| Crystal | Symmetry | Theory | Result |
|---|---|---|---|
| Sn3S2Se | P2/m | DFT (PBEsol) | volume of the conventional unit cell (12 atoms) 293.6 Å³; volume per atom 24.46 Å³ |
| orthorhombic In3BAs3Bi | Amm2, no. 38 | PET-OMat-S (machine-learned potential) | volume of the unit cell (16 atoms) 397.0 Å³; volume per atom 24.81 Å³ |
| ScAlGe | P-62m | DFT (r2SCAN) | unit-cell volume (Z = 3) 160.4 Å³ |
| monoclinic Y3CuO6 | P2/m, no. 10 | DFT (PBEsol) | volume of the conventional unit cell (Z = 1) 124.1 Å³ |
| rhombohedral Rh3Pb2Se2 | R-3m, no. 166 | SevenNet-0 (machine-learned potential) | conventional cell volume (hexagonal axes) 431.4 Å³; number of formula units Z 3 |
| tetragonal TiGeO4 | I41/a, no. 88 | SevenNet-0 (machine-learned potential) | unit cell volume 237.5 Å³; number of atoms in the cell 24 |
| trigonal AuCuIn2 | P-3m1, no. 164 | MACE-MPA-0 (machine-learned potential) | volume of the unit cell 85.40 Å³; number of atoms in the cell 4; volume per atom 21.35 Å³ |
| CdMgS2 | I-42d | hybrid DFT (HSE06) | unit cell volume 384.2 Å³; number of atoms in the cell 16 |
| U3O8 | P-31m | MACE-MPA-0 (machine-learned potential) | conventional cell volume 155.8 Å³; number of atoms in the cell 11 |
| trigonal bismuth uranate (Bi2UO6) | P-3m1, no. 164 | r2SCAN+rVV10 | unit cell volume 123.8 Å³; number of atoms in the cell 9; volume per atom 13.75 Å³ |
| orthorhombic Na2MnS2 | Ibam, no. 72 | r2SCAN+rVV10 | unit cell volume (Z = 4) 415.8 Å³ |
| K2NaAg3Sb2 | R-3m | DFT (r2SCAN) | unit-cell volume (hexagonal axes, Z = 3) 718.3 Å³ |
| trigonal Ti3NbGa2C2 | P3m1, no. 156 | DFT (r2SCAN) | volume of the conventional unit cell 110.3 Å³; number of atoms in the cell 8; volume per atom 13.79 Å³ |
| Co2PtNi3 | R-3m | EAM (force field) | volume of the conventional unit cell (hexagonal axes) 407.6 Å³; number of formula units Z 6 |
| monoclinic HfZrTi2O8 | P2, no. 3 | AM05 | unit cell volume 152.9 Å³; number of atoms in the cell 12 |
| Hf2TiSi3 | P-3m1 | PET-MAD-S 1.6 (machine-learned potential) | conventional cell volume (Z = 1) 107.3 Å³ |
| orthorhombic Ti2PdCu | Pmm2, no. 25 | DFT (PBEsol) | cell volume V 57.77 Å³; number of formula units Z 1 |
| rhombohedral MgY2Te4 | R-3m, no. 166 | BEEF-vdW | volume of the unit cell (hexagonal axes) 715.9 Å³; number of atoms in the cell 21 |
| ZrAu3 | I4/mmm | HISS | cell volume V (Z = 2) 145.6 Å³; volume per atom 18.20 Å³ |
| monoclinic scandium(III) telluride (Sc2Te3) | C2/m, no. 12 | r2SCAN+rVV10 | volume of the unit cell 595.2 Å³; number of atoms in the cell 20 |
| monoclinic K2Cu2PdCl6 | C2/m, no. 12 | r2SCAN+rVV10 | unit cell volume (Z = 2) 518.1 Å³ |
| monoclinic HfZr2TiSi8 | Cm, no. 8 | SevenNet-0 (machine-learned potential) | cell volume V 388.2 Å³; number of formula units Z 2; volume per atom 16.17 Å³ |
| triclinic Li2ZnSnS3Se | P1, no. 1 | AM05 | volume of the conventional unit cell 178.8 Å³; number of formula units Z 1 |
| tetragonal CaCd2 | I4/mmm, no. 139 | DFT (PBE) | unit cell volume 157.0 Å³; number of formula units Z 2; volume per atom 26.17 Å³ |